Compound & Space group & Functional & Result \\
\hline
orthorhombic Ba$_2$BiAs$_2$ & Immm & r2SCAN+rVV10 & elastic constant (C11) 66.2 GPa; elastic constant (C12) 41.9 GPa; elastic constant (C13) 33.1 GPa; elastic constant (C22) 70.2 GPa; elastic constant (C23) 14.9 GPa; elastic constant (C33) 93.7 GPa \\
Hf2NiPdCu2Al2 & P-4m2 & r2SCAN & elastic constant (C11) 236 GPa; elastic constant (C12) 104 GPa; elastic constant (C13) 141 GPa; elastic constant (C33) 199 GPa; elastic constant (C44) 63.7 GPa; elastic constant (C66) 32.3 GPa \\